{"compound": "Nb3Mo3PtAl", "space_group": "R3", "method": "GGA-PBE", "cell volume (hexagonal axes, 24 atoms) [Å³]": 394.6, "volume per atom [Å³]": 16.44}
{"compound": "CuNbHf", "space_group": "P4/nmm, no. 129", "method": "r²SCAN", "cell volume [Å³]": 102.8, "number of atoms in the cell": 6}